r²SCAN predicts that TiAl₅ (P6₃22) has an orbital-resolved DOS at E_F for Ti 3d (eV⁻¹ per Ti atom) of 0.99 and an orbital-resolved DOS at E_F for Al 3p (eV⁻¹ per Al atom) of 0.18.
r²SCAN gives MgPd₂Al₂ (P3̄m1) an orbital-resolved DOS at E_F for Pd 4d (eV⁻¹ per Pd atom) of 0.15 and an orbital-resolved DOS at E_F for Al 3p (eV⁻¹ per Al atom) of 0.49.
r²SCAN predicts that MnCoNiSi (F4̄3m) has an orbital-resolved DOS at E_F for Mn 3d (eV⁻¹ per Mn atom) of 0.26, an orbital-resolved DOS at E_F for Co 3d (eV⁻¹ per Co atom) of 0.20, an orbital-resolved DOS at E_F for Ni 3d (eV⁻¹ per Ni atom) of 0.46 and an orbital-resolved DOS at E_F for Si 3p (eV⁻¹ per Si atom) of 0.22.
r²SCAN gives Ti3Co2Pd (P4/mmm) an orbital-resolved DOS at E_F for Ti 3d (eV⁻¹ per Ti atom) of 0.98, an orbital-resolved DOS at E_F for Co 3d (eV⁻¹ per Co atom) of 0.22 and an orbital-resolved DOS at E_F for Pd 4d (eV⁻¹ per Pd atom) of 0.33.
r²SCAN predicts that Sc₆MoSb₂ (P6̄2m) has an orbital-resolved DOS at E_F for Sc 3d (eV⁻¹ per Sc atom) of 0.50, an orbital-resolved DOS at E_F for Mo 4d (eV⁻¹ per Mo atom) of 0.075, an orbital-resolved DOS at E_F for Sb 5s (eV⁻¹ per Sb atom) of 0.008 and an orbital-resolved DOS at E_F for Sb 5p (eV⁻¹ per Sb atom) of 0.052.
r²SCAN predicts that Y₂Ga₃Al₃ (Pmmm) has an orbital-resolved DOS at E_F for Y 4d (eV⁻¹ per Y atom) of 0.45, an orbital-resolved DOS at E_F for Ga 4s (eV⁻¹ per Ga atom) of 0.11, an orbital-resolved DOS at E_F for Ga 4p (eV⁻¹ per Ga atom) of 0.22 and an orbital-resolved DOS at E_F for Al 3p (eV⁻¹ per Al atom) of 0.23.
r²SCAN gives Rh₃In₂Se₂ (R3̄m) an orbital-resolved DOS at E_F for Rh 4d (eV⁻¹ per Rh atom) of 0.59, an orbital-resolved DOS at E_F for In 5s (eV⁻¹ per In atom) of 0.16, an orbital-resolved DOS at E_F for In 5p (eV⁻¹ per In atom) of 0.31 and an orbital-resolved DOS at E_F for Se 4p (eV⁻¹ per Se atom) of 0.23.
r²SCAN gives YNiBi (P6₃mc) an orbital-resolved DOS at E_F for Y 4d (eV⁻¹ per Y atom) of 0.12, an orbital-resolved DOS at E_F for Ni 3d (eV⁻¹ per Ni atom) of 0.072, an orbital-resolved DOS at E_F for Bi 6s (eV⁻¹ per Bi atom) of 0.004 and an orbital-resolved DOS at E_F for Bi 6p (eV⁻¹ per Bi atom) of 0.040.
r²SCAN gives BaMg4Si3 (P4/mmm) an orbital-resolved DOS at E_F for Ba 5d (eV⁻¹ per Ba atom) of 0.19 and an orbital-resolved DOS at E_F for Si 3p (eV⁻¹ per Si atom) of 0.17.
r2SCAN+rVV10 predicts that SrCu2Sb2O4Se2 (I4/mmm) has an orbital-resolved DOS at E_F for Sr 4d (eV⁻¹ per Sr atom) of 0.017, an orbital-resolved DOS at E_F for Cu 3d (eV⁻¹ per Cu atom) of 0.41, an orbital-resolved DOS at E_F for Sb 5s (eV⁻¹ per Sb atom) of 0.13, an orbital-resolved DOS at E_F for Sb 5p (eV⁻¹ per Sb atom) of 0.073, an orbital-resolved DOS at E_F for O 2p (eV⁻¹ per O atom) of 0.097 and an orbital-resolved DOS at E_F for Se 4p (eV⁻¹ per Se atom) of 0.77.
r²SCAN gives Mg3CoRh2Sn3 (P-62m) an orbital-resolved DOS at E_F for Co 3d (eV⁻¹ per Co atom) of 0.83, an orbital-resolved DOS at E_F for Rh 4d (eV⁻¹ per Rh atom) of 0.45, an orbital-resolved DOS at E_F for Sn 5s (eV⁻¹ per Sn atom) of 0.066 and an orbital-resolved DOS at E_F for Sn 5p (eV⁻¹ per Sn atom) of 0.35.
r2SCAN+rVV10 predicts that Cu₄GaTe₅ (R3m) has an orbital-resolved DOS at E_F for Cu 3d (eV⁻¹ per Cu atom) of 0.37, an orbital-resolved DOS at E_F for Ga 4s (eV⁻¹ per Ga atom) of 0.043, an orbital-resolved DOS at E_F for Ga 4p (eV⁻¹ per Ga atom) of 0.060, an orbital-resolved DOS at E_F for Te 5s (eV⁻¹ per Te atom) of 0.015 and an orbital-resolved DOS at E_F for Te 5p (eV⁻¹ per Te atom) of 0.73.